At the DFT-r2SCAN level, CuInSSe (space group I2_12_12_1, orthorhombic) shows a C_V,m at 50 K of 35.2 J/(mol K), a C_V,m at 100 K of 64.4 J/(mol K), a C_V,m at 200 K of 87.2 J/(mol K), a C_V,m at 298 K of 93.6 J/(mol K), a C_V,m at 600 K of 98.0 J/(mol K) and a C_V,m at 1000 K of 99.2 J/(mol K).
At the DFT-r2SCAN level, BiScS3 (space group R3c) shows a phonon entropy S_ph(50 K) of 21.5 J/(mol K), a phonon entropy S_ph(100 K) of 58.5 J/(mol K), a phonon entropy S_ph(200 K) of 122.0 J/(mol K), a phonon entropy S_ph(298 K) of 166.0 J/(mol K), a phonon entropy S_ph(600 K) of 250.0 J/(mol K) and a phonon entropy S_ph(1000 K) of 313.0 J/(mol K).
According to DFT-r2SCAN, Ag3Cl2F6In (space group C2/m, monoclinic) has an energy above the convex hull of 52 meV per atom, a cohesive energy E_c of 3.14 eV per atom, a DOS at E_F of 0.13 per eV per atom, an unenhanced Sommerfeld coefficient γ of 3.8 mJ/(mol K²) and a crystallographic density D_x of 5.13 g cm⁻³.
According to r2SCAN, quasi-harmonic to first order, at constant pressure, with the electrons' part, if any, NbO4Tb (space group I4_1/amd, tetragonal) has a C_P (r²SCAN, T = 300 K) of 116.4 J/(mol K).